Compound & Space group & System & Functional & Remark & Pairing energy for $\mathrm{Ta_{Hf}}$ (q = -3) + $\mathrm{Zr_{Hf}}$ (q = 0) ⇌ ($\mathrm{Ta_{Hf}}$–$\mathrm{Zr_{Hf}}$) (q = -3) (> 0 is attractive) [eV] \\
\hline
orthorhombic HfO$_{2}$ & Pca2$_{1}$ & Ta-Zr pair (TaHf–ZrHf) & r²SCAN & some electrons of Ta_Hf(-3) may be the host's own & 0.15 \\